At the PET-OMat-S (machine-learned potential) level, Ir₃B₂ (space group Imma, no. 74) shows a cell volume V (Z = 4) of 238.1 Å³ and a volume per atom of 11.90 Å³.
According to MACE-MPA-0 (machine-learned potential), Y4HfNi5 (space group P4/mmm) has a unit cell volume (Z = 1) of 189.8 Å³.
According to DFT (r2SCAN), NiFe₂GaTe₂ (space group P6₃/mmc, no. 194) has a volume of the unit cell of 244.0 Å³ and a number of formula units Z of 2.
According to DFT (PBEsol), nitratine (nitrate of soda) has a volume of the unit cell (hexagonal axes, 30 atoms) of 372.2 Å³.
At the DFT (r2SCAN) level, argyrodite Li₆PS₅Cl shows a unit cell volume (Z = 4) of 1059 Å³.
At the r²SCAN+U level, Mg2FeF6 (space group P42/mnm) shows a unit cell volume (Z = 2) of 203.6 Å³.
At the DFT (r2SCAN) level, VO2 (space group I4/mmm) shows a unit cell volume (Z = 8) of 562.2 Å³.
According to DFT (r2SCAN), scheelite-type gadolinium orthovanadate has a unit cell volume (24 atoms) of 292.6 Å³.
At the DFT (r2SCAN) level, Au₃Cd (space group I4/mmm, no. 139) shows a unit cell volume of 144.2 Å³ and a number of formula units Z of 2.
According to DFT (r2SCAN), SnGeTe2 (space group Cc) has a cell volume (16 atoms) of 495.0 Å³ and a volume per atom of 30.94 Å³.
According to DFT (r2SCAN), LaIrGa2 (space group Cmcm) has a volume of the unit cell of 326.1 Å³ and a number of formula units Z of 4.
At the BEEF-vdW level, Sc₂Cu₉Ga (space group P4/mmm, no. 123) shows a cell volume V of 171.6 Å³ and a number of formula units Z of 1.